Computed values

TiTaSi (Fddd), interstitial cobalt by revTPSS => E_b of one added Co atom -2.21 eV, lattice volume expansion due to a single cobalt interstitial 10.7 Å^3, ΔM_tot of the cell on adding one Co atom 0.00 Bohr magnetons